DFT results

La3CoAg2 [Cmmm] was studied in DFT (r2SCAN), where its shear modulus μ equals 17.7 GPa, its tensile modulus equals 47.4 GPa, its Poisson's ratio ν equals 0.34, its ρ_calc equals 7.18 g/cm³, its bulk modulus under hydrostatic loading equals 46.2 GPa and its universal anisotropy index A^U equals 0.59.

Within DFT (r2SCAN), Pd5GaBi [P4/mmm] is found to have a shear modulus μ of 48.7 GPa, a tensile modulus of 131 GPa, a Poisson's ratio ν of 0.34, a ρ_calc of 11.2 g/cm³, a bulk modulus under hydrostatic loading of 140 GPa and a universal anisotropy index A^U of 0.72.

LaMgPdSi2 [I-4m2] was studied in DFT (r2SCAN), where its shear modulus μ equals 64.0 GPa, its tensile modulus equals 158 GPa, its Poisson's ratio ν equals 0.23, its ρ_calc equals 5.60 g/cm³, its bulk modulus under hydrostatic loading equals 98.4 GPa and its universal anisotropy index A^U equals 0.19.

Y3Mg3CuSn2 [P-62m] was studied in DFT (r2SCAN), where its shear modulus μ equals 42.6 GPa, its tensile modulus equals 105 GPa, its Poisson's ratio ν equals 0.23, its ρ_calc equals 4.97 g/cm³, its bulk modulus under hydrostatic loading equals 65.0 GPa and its universal anisotropy index A^U equals 1.0.